compound; space group; case; theory; remark; result
NiAgIn4; P4/mmm; -; r²SCAN; -; lowest Γ-point phonon frequency excluding acoustic modes (imaginary reported as negative) 71.48 cm⁻¹
cubic perovskite BaMoO3; Pm-3m; Se substituting for Mo, 1 in 8; rev-vdW-DF2; -; density of states N(E) averaged over approximately EF ± 0.4 eV 0.386 states/eV per atom
orthorhombic BaYAgTe2Se; Cmcm; at 300 K; r2SCAN+rVV10; -; "50% quantile of the κL-weighted phonon frequency distribution for a 100 nm grain size 40 cm⁻¹; 90% quantile of the κL-weighted phonon frequency distribution for a 100 nm grain size 100 cm⁻¹"
orthorhombic NbCrFe; Imma; -; r²SCAN; -; cell volume per atom 13.7 Å³ per atom
monoclinic LiSn2SbTe4; P2/m; -; r2SCAN+rVV10; -; "reflectance at 450 nm 57 %; reflectance at 550 nm 64 %; reflectance at 633 nm 66 %; reflectance at 650 nm 66 %"
Cu2PdO4; C2/m; -; r2SCAN+U; -; theoretical direct band gap 0.44 eV
monoclinic SbTeS3; P2_1/m; -; Meep, on r2SCAN+rVV10; -; "WGP ER (λ = 193 nm) 14.6 dB; WGP transmittance at 193 nm 26 %"
monoclinic YNi3CuAl; P2/m; -; r²SCAN; -; "4d orbital population per Y atom (occupied states) 2.2; occupied Y 4d band center relative to the Fermi level -2.71 eV; 3d orbital population per Ni atom (occupied states) 8.9; occupied Ni 3d band center relative to the Fermi level -1.87 eV; 3d orbital population per Cu atom (occupied states) 9.7; occupied Cu 3d band center relative to the Fermi level -3.45 eV"
monoclinic La6IrSe5; C2/m; -; r2SCAN+rVV10; -; "product of resistivity and electron mean free path along the least favourable axis 47.0 ×10⁻¹⁶ Ω m²; current spin polarisation P -32 %"
C12H12NaO12Sm; C2221; -; r2SCAN+rVV10; -; "2p orbital population per O atom (occupied states) 4.8; occupied O 2p band center relative to the valence band maximum -3.40 eV"
orthorhombic Pd6AgZn2; Fmmm; -; r²SCAN; -; "ε2^inter(0.5 eV) 27; ε2^inter(0.75 eV) 25; ε2^inter(1 eV) 25; ε2^inter(1.25 eV) 24; ε2^inter(1.5 eV) 20; ε2^inter(2 eV) 16"
Cd3Mg2Te5; I-4m2; -; PBEsol; -; "lowest Γ-point phonon frequency excluding acoustic modes (imaginary reported as negative) 27.93 cm⁻¹; average lattice thermal conductivity at 300 K 3.934 W m-1 K-1; 300 K lattice thermal conductivity (LTC) transverse to the c axis 4.353 W m-1 K-1; isotropic average of the lattice thermal conductivity tensor at 300 K in the absence of isotopic disorder 3.997 W m-1 K-1"
KAg2TaSe4; Ama2; -; r2SCAN+rVV10; -; "potassium electric field gradient (Vzz) -0.93 ×10²¹ V/m²; EFG asymmetry parameter η at the K site 0.63; unsigned quadrupole coupling constant (QCC) of K 1.36 MHz; frequency of the uppermost K NQR line 0.722 MHz; tantalum electric field gradient (Vzz) -4.51 ×10²¹ V/m²; EFG asymmetry parameter η at the Ta site 0.10"
Co3Zn2Ge; C2/m; -; r²SCAN; -; total magnetic moment per atom 0.00 μB/atom
tetragonal bismuth oxytelluride; I4/mmm; -; HSE06 + SOC; -; "Seebeck coefficient S of the undoped material at 300 K -3 μV/K; Seebeck coefficient S of the undoped material at 600 K -13 μV/K; Seebeck coefficient S of the undoped material at 900 K -21 μV/K"
Sr3Ge2P4; P21/c; at 300 K; r2SCAN+rVV10; -; "a-axis lattice thermal conductivity of a single 100 nm grain 2.6 W m-1 K-1; grain-interior phonon thermal conductivity parallel to b at 100 nm grain size 2.3 W m-1 K-1; c-axis lattice thermal conductivity of a single 100 nm grain 3.0 W m-1 K-1"
L12 TiRh3; -; -; r²SCAN; -; bulk modulus K 253 GPa
rhombohedral Ba2PaAmO6; R-3m; -; r²SCAN; -; energy separation to the next valence band of the same spin 0.00 eV
orthorhombic Ti4AgCu3Al4; Amm2; neutral aluminum-on-titanium antisite (next to 1 Ag, 5 Al, 6 Cu and 4 Ti), 36-atom cell; PBEsol; doubtful; cell spin magnetic moment 7.489 μ_B
rhombohedral Ca4Pt2AgAu; R-3m; -; r²SCAN; -; "5d orbital population per Pt atom (occupied states) 9.5; occupied Pt 5d band center relative to the Fermi level -2.82 eV; 4d orbital population per Ag atom (occupied states) 9.9; occupied Ag 4d band center relative to the Fermi level -5.30 eV; 5d orbital population per Au atom (occupied states) 9.8; occupied Au 5d band center relative to the Fermi level -4.98 eV"
tetragonal Hf5SnSb2; I4/mcm; -; r²SCAN; -; cell volume per atom 21.5 Å³ per atom
chalcopyrite-type zinc tin diphosphide; -; vacancy on the phosphorus sublattice; r2SCAN with HSE06 band edges; -; emission FWHM at 300 K for hole capture in charge state -1 0.24 eV
Mg3GaSn2; C2/c; 119Sn Mössbauer spectrum; r²SCAN; -; "Sn isomer shift relative to CaSnO3 or SnO2 2.38 mm/s; Sn quadrupole splitting -1.11 mm/s; tin electric field gradient (Vzz) 13.2 ×10²¹ V/m²; EFG asymmetry parameter η at the Sn site 0.28"
SrMgF4; I41/a; -; r2SCAN + SOC; -; "spin splitting of the valence band 0.00 meV; valence-band spin-splitting coefficient α 0.00 eV Å; conduction-band spin splitting Δc 0.00 meV; conduction band spin splitting parameter αc 0.00 eV Å"
FeIn2Te4; I-42m; -; r2SCAN+rVV10; -; "E above hull 28 meV atom⁻¹; atomization energy per atom 3.19 eV/atom; crystallographic density Dx 5.60 g/cc; ΔEf with SOC -0.296 eV/atom"
orthorhombic perovskite neodymium scandium oxide; -; -; vdW-DF3-opt2; -; "single-crystal elastic constant C33 282 GPa; single-crystal elastic constant C44 86.9 GPa; single-crystal elastic constant C66 103 GPa"
a-Cu55Fe21Al19P5; -; -; r²SCAN; "a learned potential made the glass; some cells are partly ordered"; mass density ρm 7.14 g/cc
rhombohedral Zr2Ag2Zn15; R-3m; -; r²SCAN; -; "L* value 76; colour parameter a* 2; b* (CIELAB color) -4; chroma C* 4"
orthorhombic TiNi2Pd3; Cmmm; -; r²SCAN; -; "product of resistivity and electron mean free path along the least favourable axis 17.3 ×10⁻¹⁶ Ω m²; current spin polarisation P 14 %"
monoclinic Ti3PtSi4; Pm; neutral vacancy on the titanium sublattice (site 2 of 3), 32-atom cell, from the pure elements; r²SCAN; -; formation energy E_f 1.90 eV
rhombohedral Rb2KAg3As2; R-3m; -; r2SCAN+rVV10; -; "hole effective mass mh* in the (001) plane 1.4 m_e; hole effective mass along the c axis 1.2 m_e"
rhombohedral silver antimony ditelluride; -; electrons; HSE06 + SOC; -; "Seebeck coefficient at 900 K and a carrier concentration of 1e+18 cm⁻³ 19 μV/K; Seebeck coefficient at 900 K and a carrier concentration of 1e+19 cm⁻³ 17 μV/K; Seebeck coefficient at 900 K and a carrier concentration of 1e+20 cm⁻³ 3 μV/K; Seebeck coefficient at 900 K and a carrier concentration of 1e+21 cm⁻³ -73 μV/K"